Computed values

MACE-MPA-0 (machine-learned potential) predicts that ZnGa<sub>4</sub>P<sub>4</sub>S [R3m] has a lowest optical phonon at the zone centre (negative if imaginary) of 51.38 cm⁻¹.
r2SCAN predicts that CaScPd<sub>2</sub>As<sub>2</sub> [P6<sub>3</sub>/mmc] has a unscreened plasma energy of free electrons of 3.88 eV, a least unscreened plasma energy over polarisations of 3.40 eV, a lowest plasmon of 11.78 eV, a sunlight absorbed by an opaque piece of 58 %, a daylight through a 10 nm film of 36 % and a width of hyperbolic range of 0.00 eV.
a dielectric-dependent hybrid with spin–orbit coupling predicts that AgNbO<sub>3</sub>/NaNb<sub>0.75</sub>Ta<sub>0.25</sub>O<sub>3</sub> on GdScO<sub>3</sub>(001) (remark: this method failed a lab check: barrier for electrons) has an electron barrier from the first layer into the second of 0.286 eV.
HSE06 predicts that C on Si's site next to interstitial Li in alpha-quartz SiO2 [P3221] (remark: C_Si–Li_i can rearrange into a lower defect) has a transition level above valence band (+1/0) of 5.72 eV, a transition level below conduction band (+1/0) of 2.07 eV, a transition level above valence band (0/-1) of 5.87 eV and a transition level below conduction band (0/-1) of 1.91 eV.
r2SCAN gives HfTi2Sn [Cmcm] a largest atomic moment of 0.73 μB, a magnetisation of 0.00 T, a size of the spin polarisation at Fermi level of 0.00 % and a lead of parallel spins over the best other order of -23 meV per magnetic atom.
r2SCAN+rVV10 predicts that C<sub>3</sub>H<sub>9</sub>AsN<sub>6</sub>O<sub>4</sub> [P-1] has an electrons per atom (filled shells, As 4p) of 1.2, a band centre from the valence band top (filled shells, As 4p) of -5.10 eV, an electrons per atom (filled shells, O 2p) of 5.0, a band centre from the valence band top (filled shells, O 2p) of -2.92 eV, an electrons per atom (filled shells, N 2p) of 4.0 and a band centre from the valence band top (filled shells, N 2p) of -4.62 eV.
r2SCAN with HSE06 band edges gives the H<sub>i</sub> defect in tetragonal β-Bi<sub>2</sub>O<sub>3</sub> (at the allowed chemical potentials that minimize its formation energy) a formation energy with Fermi level in mid gap of -0.46 eV.
r2SCAN gives Cu5Al2 [Cccm] an electrons per atom (filled shells, Cu 3d) of 9.7, a band centre from the Fermi level (filled shells, Cu 3d) of -3.51 eV, an electrons per atom (filled shells, Al 3p) of 2.6 and a band centre from the Fermi level (filled shells, Al 3p) of -3.84 eV.
r2SCAN gives Ba2ZnSn7 [P-4m2] a nearest neighbours (Sn–Sn) of 2.90 Å, a nearest neighbours (Zn–Sn) of 2.97 Å and a nearest neighbours (Ba–Sn) of 3.70 Å.
r2SCAN gives FeCo<sub>2</sub>Pt<sub>3</sub> [Cmmm] a magnetic moment of 1.4 μB/atom.
PBEsol predicts that PbHgS<sub>2</sub> [P-3m1] has a volume of 23 Å³/atom.
r2SCAN shifted to the HSE06 gap predicts that Fr<sub>2</sub>TeO<sub>2</sub>F<sub>4</sub> [C2/m] has a refractive index at 589 nm (at 28° from c) of 1.59, a refractive index at 589 nm (along b) of 1.61 and a refractive index at 589 nm (at 31° from a) of 1.69.
r2SCAN gives Cd<sub>2</sub>Sn<sub>2</sub>As<sub>2</sub>BiSb [C2] (at a pressure of 1 GPa) a lowest optical phonon at the zone centre (negative if imaginary) of 31.41 cm⁻¹.
r2SCAN with HSE06 band edges predicts that Sr<sub>2</sub>Bi<sub>2</sub>O<sub>5</sub> [P2<sub>1</sub>/m] has a n type limit below conduction band of 0.07 eV.
r2SCAN+rVV10 gives BaMg<sub>5</sub>Bi<sub>4</sub> [P-3m1] a shear modulus of 18.4 GPa, a Young's modulus of 47.8 GPa, a Poisson ratio of 0.30, a density of 5.93 g/cm³, a hydrostatic bulk modulus of 39.3 GPa and a universal anisotropy index of 0.30.
PBEsol predicts that Hf<sub>4</sub>CN [Cmmm] has a density of states within about 0.2 eV of the Fermi level of 0.487 states/eV per atom, a shear modulus (Hill average) of 105.6 GPa, a Young's modulus (Hill average) of 268.6 GPa, a Poisson's ratio (Hill average) of 0.272, a longitudinal speed of sound in a polycrystal of 5.056 km/s and a transverse speed of sound in a polycrystal of 2.828 km/s.
r2SCAN+rVV10 gives Se [Cc] an energy above hull of 138 meV/atom, a cohesive energy of 2.56 eV/atom and a density of 4.48 g/cm³. Experiment gives Se (P3121) a cohesive energy of 55.6 kcal/mol (sublimation enthalpy at 298 K). Experiment gives Se (phase not stated) a density of 4.79 g/cm³ (one of several solid forms).
r2SCAN gives Y3Se2S [Immm] an elastic constant (C11) of 135 GPa, an elastic constant (C12) of 28.2 GPa, an elastic constant (C13) of 89.6 GPa, an elastic constant (C22) of 215 GPa, an elastic constant (C23) of 32.7 GPa and an elastic constant (C33) of 132 GPa.
r2SCAN predicts that TlCu<sub>4</sub>Se<sub>3</sub> [P4/mmm] has a volume of 19 Å³/atom.
r2SCAN gives Ca<sub>2</sub>Pd<sub>2</sub>Si [Fdd2] a resistivity times mean free path along worst axis of 101 ×10⁻¹⁶ Ω m².
r2SCAN gives Mo4P3 [Pnma] a formation energy of -0.6 eV/atom.
r2SCAN gives Lu<sub>2</sub>Cu(SO<sub>4</sub>)<sub>2</sub>(TeO<sub>3</sub>)<sub>2</sub> [P-1] a shear modulus of 27.2 GPa, a Young's modulus of 69.0 GPa, a Poisson ratio of 0.27, a density of 5.38 g/cm³, a hydrostatic bulk modulus of 46.2 GPa and a universal anisotropy index of 1.4.
WC gives Ba<sub>2</sub>ScNbO<sub>6</sub> [Amm2] (-4.5% biaxial strain parallel to (010)) a hole mass (harmonic mean over directions) of 0.801 m_e.
r2SCAN+rVV10 gives P63/mmc TaS2(0001) on P63mc CdS(10-10) a shortest distance across of 2.88 Å and an interface dipole of -0.0410 eV.